rhombohedral Al1 As3 In3 P1 in R3m, rhombohedral, uniaxial strain ∥ [1-100]: -1.5% by r2SCAN meta-GGA => frequency of the lowest Γ-point optical mode (negative values denote imaginary frequencies) 38.16 cm⁻¹
hexagonal S2 W1 in P-6m2, hexagonal, S-site O, 2g (0, 0, 0.4), in the defect's most favourable growth limit by r²SCAN+rVV10 with HSE06 band edges => defect formation energy with E_F halfway between the VBM and CBM 0.45 eV
tetragonal B2 Eu1 Se4 in I422, tetragonal by r2SCAN meta-GGA => electric field gradient V_zz at Eu 5.98 ×10²¹ V/m², EFG asymmetry (Eu) 0.00, magnitude of the Eu quadrupole coupling constant 131 MHz, Eu NQR frequency ν_NQR (highest line) 39.2 MHz, electric field gradient V_zz at B 0.153 ×10²¹ V/m², EFG asymmetry (B) 0.47
CuAg5 in P4/mmm, (100) surface, ending in half a plane of CuAg2 over 3 Ag by r2SCAN meta-GGA => E_surf 1.1 J m-2
monoclinic In21 La4 Pd10 in C2/m, monoclinic by r2SCAN meta-GGA => Fermi-level density of states 0.31 per eV per atom
Mn5Ga6 in C2/m by r2SCAN meta-GGA => dω/dP of the highest-frequency phonon 5.5 cm-1/GPa, Grueneisen coefficient of the highest-lying vibrational mode 1.82, min. Grüneisen γ (modes ≥ 50 cm-1) 0.7, B 81 GPa
RbKS in Pnma, self-trapped hole by r²SCAN+rVV10 => polaron self-trapping energy 0.30 eV, E_t − E_v 0.79 eV, lattice deformation energy 0.49 eV
TlUCl4 in C2/c by HSE06 hybrid DFT => calculated minimum direct band gap 0.84 eV
monoclinic Cu1 Mg11 Ni12 O24 in C2/m, monoclinic by r²SCAN+U => formation energy from the elements -2.1 eV/atom
Rb2KInBr4 in P2/m, +2% uniaxial strain along [001], other dimensions held by DFT (PBEsol) => frequency of the lowest Γ-point optical mode (negative values denote imaginary frequencies) 29.48 cm⁻¹, orientationally averaged electronic relative permittivity ε_r,∞ 3.154, orientationally averaged refractive index in the long-wavelength limit 1.776
Pd3PtAg3 in R-3 by r2SCAN meta-GGA => bare conduction-electron plasma energy E_p 3.44 eV, lowest of the three principal unscreened plasma energies 3.19 eV, −ε′/ε″ (633 nm) 0.45, solar absorptance α_s (opaque) 34 %, luminous transmittance of a 10 nm thick film 25 %, hyperbolic bandwidth 0.00 eV
La2Rh5P2 in P4/mmm by r2SCAN meta-GGA => ε_2^inter(0.5 eV) 43, ε_2^inter(0.75 eV) 41, ε_2^inter(1 eV) 38, ε_2^inter(1.25 eV) 39, ε_2^inter(1.5 eV) 34, ε_2^inter(2 eV) 19